Formula; Space group; System; Functional; Remark; Result
Sr₄SbAsO; I4mm, #107; As-site C; r2SCAN+rVV10 with HSE06 band edges; -; emission FWHM at 300 K for hole capture in charge state -1 0.36 eV
alpha-KHF₂; I4/mcm, #140; F-site Cl; r2SCAN with HSE06 band edges; -; 300 K emission peak width (FWHM) for capture of a CBM electron by the +2 charge state 1.47 eV
CuAu-ordered InGaP2; P-4m2; P on Ga's site; hybrid DFT (HSE06); -; emission FWHM at 300 K for hole capture in charge state +1 0.36 eV
beta-La2WO6; P212121; N on O's site, site 4a at 0.0 0.29 0.82; r2SCAN with HSE06 band edges; -; 300 K emission peak width (FWHM) for capture of a CBM electron by the 0 charge state 0.67 eV
Y₂O₂(O₂); C2/m, #12; O-site Cl, site 4i at 0.41 0 0.56; r2SCAN with HSE06 band edges; -; 300 K emission peak width (FWHM) for capture of a CBM electron by the 0 charge state 0.74 eV
cubic perovskite CsCaF₃; -; Ca-site Na; r2SCAN with HSE06 band edges; further charges may be stable; 300 K emission peak width (FWHM) for capture of a CBM electron by the 0 charge state 1.00 eV
wolframite-type InVO4; P2/c; F on O's site, site 4g at 0.29 0.4 0.04; r2SCAN with HSE06 band edges; further charges may be stable; emission FWHM at 300 K for hole capture in charge state 0 0.55 eV
La₄Si₂O₇Se₃; I4₁/amd, #141; La-site vanadium, site 16h at 0 0.01 0.33; r2SCAN with HSE06 band edges; -; 300 K emission peak width (FWHM) for capture of a CBM electron by the 0 charge state 0.48 eV
Bi25GaO39; P1; N on O's site, site 1a at 0.32 0.53 0.42; r2SCAN with HSE06 band edges; -; 300 K emission peak width (FWHM) for capture of a CBM electron by the 0 charge state 0.48 eV
ordered Mg₀.₅Zn₀.₅Se₀.₅S₀.₅; R3m, #160; Mg-site Li; r2SCAN with HSE06 band edges; further charges may be stable; 300 K emission peak width (FWHM) for capture of a CBM electron by the 0 charge state 0.45 eV
ordered Ga₀.₅Al₁.₅O₃; R3̄, #148; Ga vacancy defect; r2SCAN with HSE06 band edges; further charges may be stable; 300 K emission peak width (FWHM) for capture of a CBM electron by the -2 charge state 0.83 eV
fibrous red phosphorus (P); -; Ge on a lattice site, site 2i at 0.29 0.37 0.33; r2SCAN+rVV10 with HSE06 band edges; -; 300 K emission peak width (FWHM) for capture of a CBM electron by the 0 charge state 0.29 eV
SrBiO₂Br; Cmcm, #63; Br vacancy defect; r2SCAN with HSE06 band edges; further charges may be stable; emission FWHM at 300 K for hole capture in charge state 0 0.41 eV
OsSbSe; P2₁/c, #14; Se-site I; r2SCAN with HSE06 band edges; -; emission FWHM at 300 K for hole capture in charge state 0 0.27 eV
Ca₃Al₂P₄; C2/c, #15; P-on-Al antisite; r2SCAN with HSE06 band edges; further charges may be stable; 300 K emission peak width (FWHM) for capture of a CBM electron by the +2 charge state 0.38 eV
B4 ZnO; -; P interstitial; r2SCAN with HSE06 band edges; further charges may be stable; emission FWHM at 300 K for hole capture in charge state +1 0.57 eV
orthorhombic BeSiN2; Pna21; N on Si's site; r2SCAN with HSE06 band edges; -; emission FWHM at 300 K for hole capture in charge state -1 0.75 eV
Ga₃Al₂P₃S₃; Pmm2, #25; Ga-on-Al antisite; r2SCAN with HSE06 band edges; -; 300 K emission peak width (FWHM) for capture of a CBM electron by the +1 charge state 0.44 eV
Mg₂Mo₃O₈; P6₃mc, #186; Mo vacancy defect; r2SCAN with HSE06 band edges; -; emission FWHM at 300 K for hole capture in charge state -1 0.48 eV
ordered Mg₀.₅Cd₀.₅Te₀.₂₅Se₀.₇₅; C2, #5; Mg-site Li; r2SCAN+rVV10 with HSE06 band edges; further charges may be stable; 300 K emission peak width (FWHM) for capture of a CBM electron by the 0 charge state 0.38 eV
ordered In₀.₅Al₀.₅Sb; P4̄m2, #115; Al-site Si; r2SCAN+rVV10 with HSE06 band edges; -; emission FWHM at 300 K for hole capture in charge state 0 0.19 eV
Mg3ZnS4; P-43m; N on S's site; r2SCAN with HSE06 band edges; -; 300 K emission peak width (FWHM) for capture of a CBM electron by the 0 charge state 0.52 eV
Ga₇BN₈; Cm, #8; Ga vacancy defect, site 4b at 0.34 0.24 0.17; r2SCAN with HSE06 band edges; further charges may be stable; 300 K emission peak width (FWHM) for capture of a CBM electron by the +1 charge state 0.86 eV
cubic KY₃F₁₀; -; Y-site Mg; r2SCAN with HSE06 band edges; -; 300 K emission peak width (FWHM) for capture of a CBM electron by the 0 charge state 1.04 eV
NaLi₃SiO₄; I4₁/a, #88; Li-site Fe, site 16f at 0.0 0.39 0.32; r2SCAN with HSE06 band edges; -; 300 K emission peak width (FWHM) for capture of a CBM electron by the +2 charge state 0.79 eV
ScInS₃; Cmc2₁, #36; S-on-In antisite; r2SCAN+rVV10 with HSE06 band edges; -; 300 K emission peak width (FWHM) for capture of a CBM electron by the 0 charge state 0.46 eV
ordered Ga₀.₂₅Al₀.₇₅N; P4̄3m, #215; N vacancy defect; r2SCAN with HSE06 band edges; -; 300 K emission peak width (FWHM) for capture of a CBM electron by the +2 charge state 0.61 eV
MgP₂; P4₃2₁2, #96; Mg vacancy defect; r2SCAN with HSE06 band edges; further charges may be stable; emission FWHM at 300 K for hole capture in charge state -2 0.21 eV
Mg2(SeO3)F2; Pnma; interstitial H; r2SCAN with HSE06 band edges; -; 300 K emission peak width (FWHM) for capture of a CBM electron by the +1 charge state 0.95 eV
α-cristobalite GeO2; P41212; N on O's site; r2SCAN with HSE06 band edges; -; emission FWHM at 300 K for hole capture in charge state -1 0.69 eV
wurtzite AlN; -; Al-site Hf; DD-RSH-CAM; further charges may be stable; emission FWHM at 300 K for hole capture in charge state 0 0.68 eV
YSi₃N₅; P2₁2₁2₁, #19; Y-site Zr; r2SCAN with HSE06 band edges; -; emission FWHM at 300 K for hole capture in charge state 0 0.53 eV